DFT results

With r2SCAN+rVV10, we obtain for Ba₂NiRhSi₂ (P-4m2) a logarithmic derivative of the magnetic moment with respect to volume of 3.30 and a B of 26.9 GPa. With SevenNet-l3i5 (machine-learned potential), we obtain for V₂ZnPd₅ (I4/mmm) (remark: without LO-TO splitting) a highest phonon wavenumber at q = 0 (without LO–TO splitting) of 249 1/cm.